formula	space group	functional	ρ [g/cm³]	signed distance to the hull of all other phases (positive above) [meV per atom]	crystal binding energy relative to isolated atoms [eV per atom]	density of states at the Fermi level [per eV per atom]
CdCuScP2	P3m1, No. 156	r²SCAN+rVV10	5.13	45	4.07	0.07